Formula	Space group	measured	Theory	Remark	Result
C₂₁H₁₅FO₂	P2₁, #4	-	HSE06	-	computed direct band gap 3.90 eV; computed electronic band gap Eg with SOC included 3.88 eV
CuInHfTe₂Se	Cmcm, #63	-	r²SCAN+rVV10	-	computed direct band gap 0.18 eV; computed electronic band gap Eg with SOC included 0.12 eV
Np(P₂S₆)₂	I4₁/a, #88	-	HSE06	-	computed direct band gap 2.28 eV
BiPtScO₆	P4₂nm, #102	-	HSE06	-	computed direct band gap 1.42 eV; computed electronic band gap Eg with SOC included 1.50 eV; computed minimum direct band gap with spin-orbit coupling 1.50 eV
y-Y₂Si₂O₇	-	-	HSE06	-	computed direct band gap 6.39 eV; computed electronic band gap Eg with SOC included 6.39 eV
Li₂Ca₄Si₄O₁₃	P-1, #2	-	HSE06	-	computed direct band gap 6.29 eV
monoclinic PrNbO₄	-	-	HSE06	4f levels left out	computed direct band gap 5.35 eV
K₃PrTb₂Te₆	C2/m, #12	-	r²SCAN+rVV10	4f levels left out	computed direct band gap 2.11 eV; computed electronic band gap Eg with SOC included 1.22 eV; computed minimum direct band gap with spin-orbit coupling 1.98 eV
Sr₉As₁₆Te₉	Pmn2₁, #31	-	HSE06	-	computed direct band gap 0.92 eV; computed electronic band gap Eg with SOC included 0.75 eV
SmY₃Ti₄O₁₄	R-3m, #166	-	r²SCANh	4f levels left out	computed direct band gap 4.21 eV
C₂H₅O₅P	P2₁2₁2₁, #19	-	HSE06	-	computed direct band gap 7.29 eV; computed electronic band gap Eg with SOC included 7.25 eV
BaCu₂S₂	Fddd, #70	BaCu2S2 (phase not stated): band gap 2.3 eV; BaCu2S2 (α, Pnma): band gap 2.3 eV	HSE06	-	computed direct band gap 2.07 eV; computed electronic band gap Eg with SOC included 2.06 eV
Tl₂AgGeCl₅	Cmc2₁, #36	-	r²SCAN+rVV10	-	computed direct band gap 2.51 eV; computed electronic band gap Eg with SOC included 2.43 eV
Zn₂SnGeP₄	I-4, #82	-	r²SCANh	-	computed direct band gap 2.11 eV; computed electronic band gap Eg with SOC included 1.91 eV; density ρ 4.37 g cm⁻³; signed distance to the hull of all other phases (positive above) 7 meV atom⁻¹
KEuMnO₃	Cmcm, #63	-	r²SCAN+U	-	computed direct band gap 0.29 eV
Ba₂ZnO₃	C2/c, #15	-	GW (G₀W₀@r²SCAN)	-	computed direct band gap 5.01 eV; Z(VBM) 0.75; quasi-particle pole strength at the conduction band bottom 0.83; computed electronic band gap Eg with SOC included 4.95 eV; computed minimum direct band gap with spin-orbit coupling 5.01 eV